## TiSi4TaC6 [P3m1], -1.2% biaxial strain in the (10-10) plane
DFT (PBEsol) results
remark: doubtful
electron-phonon mass enhancement parameter λ: 0.574
mean free path of electrons at 300 K: 2.838 nm

## Fe3Al2B2 [P2/m]
DFT (r2SCAN) results
largest sphere-integrated spin magnetic moment: 1.73 Bohr magnetons

## monoclinic Ba2Co(OH)6 [P21/c]
r2SCAN+U results
net spin moment: 0.00 μB/atom

## rhombohedral Al4PAs2Sb [R3m]
DFT (PBEsol) results
formation enthalpy: -0.34 eV per atom

## BaIn2O4 [P21/c]
DFT (r2SCAN) results
high-frequency dielectric constant: 4.36
ionic dielectric constant ε_ion: 17.4
refractive index n: 2.09
birefringence: 0.019
reflectivity below the band gap: 0.124
electronic polarizability: 13.1 Å³ per formula unit

## monoclinic Ti3Mo5 [C2]
DFT (PBEsol) results
remark: without LO-TO splitting
top zone-centre optical mode: 282 1/cm

## trigonal Cd2HgTe3 [P3m1]
DFT (r2SCAN) results
calculated largest gap near EF: 0.381 eV
calculated HOMO-LUMO gap: 0.381 eV

## rhombohedral AgVF6 [R-3m]
r2SCAN shifted to the HSE06 gap results
zero-frequency electronic refractive index: 1.91
high-frequency dielectric constant: 3.65
index of refraction at 589 nm: 2.04
Δn(λ → ∞): 0.018
optical anisotropy Δn (589 nm): 0.024
νd: 6.8

## ScCoFeGe2 [I-4m2], -2.25% biaxial strain in the (001) plane
hybrid DFT (HSE06) results
calculated bandgap energy: 0.00 eV

## Sc2Sn3 [Fdd2]
DFT (r2SCAN) results
stiffness matrix element C44: 18.5 GPa
stiffness matrix element C55: 39.7 GPa
stiffness matrix element C66: 16.7 GPa

## M-LiTa3O8, N-for-O substitution (NO), Wyckoff position 8f (0.12, 0.32, 0.08), at the chemical potential limit most favorable to the defect
r2SCAN with HSE06 band edges results
E_f(q = +3, EF = E_VBM): -3.20 eV
E_f(q = +2, EF = E_VBM): -1.79 eV
E_f(q = 0, EF = E_VBM): 2.65 eV
E_f(q = -1, EF = E_VBM): 4.71 eV

## tetragonal V2Pd5Pt [I4/mmm]
WC results
net spin moment: 0.31 μB/atom

## amorphous BaTiO3 on 4H-SiC
dielectric-dependent PBE0 results
remark: a learned potential made the glass
calculated band gap of the dielectric: 5.889 eV

## tetragonal La3YbCu2O8 [P4mm]
r2SCAN+U results
electron occupation of the 5d subshell per lanthanum atom: 1.2
VBM-referenced center of mass of the occupied La 5d partial DOS: -2.31 eV
electron occupation of the 4f subshell per lanthanum atom: 0.2
VBM-referenced center of mass of the occupied La 4f partial DOS: -1.28 eV
electron occupation of the 5d subshell per ytterbium atom: 1.1
VBM-referenced center of mass of the occupied Yb 5d partial DOS: -2.49 eV

## triclinic C12H9ClN2O4 [P-1]
r2SCAN+rVV10 results
shear modulus μ: 5.6 GPa
Young's modulus E: 14.9 GPa
Poisson's ratio: 0.34
D_calc: 1.68 g/cc
bulk modulus: 13.9 GPa
universal anisotropic index: 11

## tetragonal Ti6In2N [P4/mmm], Pb-for-In substitution (PbIn), substituted fraction x = 1/8
DFT (r2SCAN) results
a-axis lattice constant: 4.171 angstrom
cell length c: 8.349 angstrom
average bond length at the dopant site (12 nearest neighbors): 2.971 angstrom
lattice volume change on a per-atom basis: 0.314 %

## rhombohedral KErIn2Br6 [R3]
r2SCAN+rVV10 shifted to the HSE06 gap results
remark: 4f levels left out
absorption threshold for vertical transitions at α = 1 μm⁻¹: 4.17 eV
calculated optical absorption onset relative to Eg: 0.13 eV
absorption threshold for vertical transitions at α = 10 μm⁻¹: 4.23 eV
direct absorption coefficient at 589 nm: 0.00 per μm
ideal solar cell efficiency for a 0.5 μm thick absorber with direct absorption only: 0.0 %

## monoclinic Fe4CoNi [C2/m]
r2SCAN + SOC results
magnetic anisotropy constant K: 0.31 MJ/m³
magnetocrystalline anisotropy (MCA): 0.022 meV per magnetic atom
μ₀H_K: 0.32 T
magnetic hardness parameter: 0.26
upper bound on (BH)_max: 529 kJ/m³
spin-only magnetisation: 2.38 T

## monoclinic Ta2Pt3S2Se8 [C2/m]
rev-vdW-DF2 results
formation enthalpy: -0.53 eV per atom

## orthorhombic In2AlN3 [Cmc21]
r2SCANh results
calculated lowest direct bandgap: 2.02 eV
calculated band gap in the presence of spin-orbit coupling: 2.02 eV
D_calc: 6.13 g/cc
energy above the lowest-energy combination of other phases: 11 meV atom⁻¹

## orthorhombic Sr4FeNbO8 [Cmmm]
r2SCAN+U results
me*[100]: 0.70 m0
effective electron mass in the c direction: 3.2 m0

## orthorhombic CaVO3
r2SCAN+U results
maximum local moment m_max: 0.76 Bohr magnetons
μ_0M_s: 0.00 T
energy advantage of parallel spin alignment over the best alternative arrangement: -27 meV per magnetic atom

## tetragonal CaGaAlS4 [P4/nbm]
hybrid DFT (HSE06) results
remark: without LO-TO splitting
top zone-centre optical mode: 501 1/cm

## tetragonal Ni5SnSb [P4/mmm]
hybrid DFT (HSE06) results
calculated bandgap energy: 0.00 eV